DFT results

When Al3 Sc1 Si2 Y1 (space group Cm, no. 8) is calculated with DFT-r2SCAN, the energy above the convex hull is 17 meV per atom, the E_coh per atom is 4.58 eV atom⁻¹, the electronic DOS g(E_F) is 0.29 per eV per atom, the band value of the electronic specific heat coefficient is 4.69 mJ/(mol K²) and the crystallographic density D_x is 3.57 g/cm3. We ran DFT-r2SCAN on Ca3Al4Si2 (space group C2/m) and found that its energy above the convex hull is 41 meV per atom, its E_coh per atom is 3.70 eV atom⁻¹, its electronic DOS g(E_F) is 0.31 per eV per atom, its band value of the electronic specific heat coefficient is 6.57 mJ/(mol K²) and its crystallographic density D_x is 2.25 g/cm3.